DFT results

When trigonal CdPb₂Br₆ (P-3, no. 147) is calculated with r2SCAN+rVV10, the electron DOS effective mass is 1.2 m₀, the Nc at 300 K is 3.3e+19 cm⁻³, the CB1–CB2 separation is 0.33 eV, the hole effective mass mh* is 2.1 m₀, the DOS effective mass m*_DOS (holes) is 4.4 m₀ and the valence-band effective DOS at 300 K is 2.4e+20 cm⁻³.
We ran r2SCAN on hexagonal CuSm₃GeS₇ (P6₃, no. 173) and found that its electron DOS effective mass is 1.2 m₀, its Nc at 300 K is 3.3e+19 cm⁻³, its CB1–CB2 separation is 0.37 eV, its hole effective mass mh* is 1.4 m₀, its DOS effective mass m*_DOS (holes) is 2.4 m₀ and its valence-band effective DOS at 300 K is 9.1e+19 cm⁻³.
When monoclinic Cd₂K₂O₃ (P2₁/c, no. 14) is calculated with r2SCAN, the electron DOS effective mass is 0.25 m₀, the Nc at 300 K is 3.2e+18 cm⁻³, the CB1–CB2 separation is 3.65 eV, the hole effective mass mh* is 1.6 m₀, the DOS effective mass m*_DOS (holes) is 1.7 m₀ and the valence-band effective DOS at 300 K is 5.5e+19 cm⁻³.
We ran r2SCAN+U on Sc2HfVO6 (R3) and found that its electron DOS effective mass is 7.0 m₀, its Nc at 300 K is 4.7e+20 cm⁻³, its gap to the next-higher conduction band in the same spin channel is 0.04 eV, its hole effective mass mh* is 11 m₀, its DOS effective mass m*_DOS (holes) is 11 m₀ and its valence-band effective DOS at 300 K is 9.4e+20 cm⁻³.
When monoclinic HfAg₂Tl₂Se₄ (C2/m, no. 12) is calculated with r2SCAN+rVV10, the electron DOS effective mass is 0.51 m₀, the Nc at 300 K is 9.1e+18 cm⁻³, the CB1–CB2 separation is 0.51 eV, the hole effective mass mh* is 0.70 m₀, the DOS effective mass m*_DOS (holes) is 1.3 m₀ and the valence-band effective DOS at 300 K is 3.8e+19 cm⁻³.
We ran r2SCAN on monoclinic Nb₂Ti₂Cu₃O₁₂ (C2/m, no. 12) and found that its electron DOS effective mass is 2.8 m₀, its Nc at 300 K is 1.2e+20 cm⁻³, its gap to the next-higher conduction band in the same spin channel is 0.12 eV, its hole effective mass mh* is 2.7 m₀, its DOS effective mass m*_DOS (holes) is 3.5 m₀ and its valence-band effective DOS at 300 K is 1.6e+20 cm⁻³.
When monoclinic LaNaCsCl₅ (C2/c, no. 15) is calculated with r2SCAN+rVV10, the electron DOS effective mass is 43 m₀, the Nc at 300 K is 7.1e+21 cm⁻³, the CB1–CB2 separation is 0.00 eV, the hole effective mass mh* is 8.7 m₀, the DOS effective mass m*_DOS (holes) is 11 m₀ and the valence-band effective DOS at 300 K is 9.5e+20 cm⁻³.
We ran r2SCAN on Li3PuO4 (I4/mmm) and found that its electron DOS effective mass is 13 m₀, its Nc at 300 K is 1.2e+21 cm⁻³, its gap to the next-higher conduction band in the same spin channel is 0.14 eV, its hole effective mass mh* is 3.5 m₀, its DOS effective mass m*_DOS (holes) is 6.1 m₀ and its valence-band effective DOS at 300 K is 3.8e+20 cm⁻³.
We ran r2SCAN on monoclinic BaC₂ (C2/c, no. 15) and found that its electron DOS effective mass is 0.64 m₀, its Nc at 300 K is 1.3e+19 cm⁻³, its CB1–CB2 separation is 2.81 eV, its hole effective mass mh* is 3.5 m₀, its DOS effective mass m*_DOS (holes) is 7.4 m₀ and its valence-band effective DOS at 300 K is 5.1e+20 cm⁻³.
When monoclinic C₅H₁₂AlN (P2₁/c, no. 14) is calculated with r2SCAN+rVV10, the electron DOS effective mass is 2.8 m₀, the Nc at 300 K is 1.2e+20 cm⁻³, the CB1–CB2 separation is 0.00 eV, the hole effective mass mh* is 2.0 m₀, the DOS effective mass m*_DOS (holes) is 2.2 m₀ and the valence-band effective DOS at 300 K is 8e+19 cm⁻³.
We ran r2SCAN+U on triclinic CrNiBiO₅ (P-1, no. 2) and found that its electron DOS effective mass is 3.2 m₀, its Nc at 300 K is 1.4e+20 cm⁻³, its gap to the next-higher conduction band in the same spin channel is 0.27 eV, its separation between the spin-up and spin-down conduction band minima is 0.94 eV, its hole effective mass mh* is 3.7 m₀ and its DOS effective mass m*_DOS (holes) is 3.6 m₀.
We ran r2SCAN+rVV10 on C14H24O2 (P21) and found that its electron DOS effective mass is 16 m₀, its Nc at 300 K is 1.6e+21 cm⁻³, its CB1–CB2 separation is 0.00 eV, its hole effective mass mh* is 13 m₀, its DOS effective mass m*_DOS (holes) is 12 m₀ and its valence-band effective DOS at 300 K is 1.1e+21 cm⁻³.